r²SCAN+U gives Ca2NiTeO6 (space group P21/c) a density-of-states mass of conduction electrons of 0.55 m0, an electron effective density of states (Nc) at 300 K of 1e+19 per cm³, an E(next same-spin CB) − E(lowest CB) of 0.10 eV, an effective hole mass of 2.6 m0, a hole density-of-states effective mass of 3.7 m0 and a VB effective density of states at 300 K of 1.8e+20 per cm³.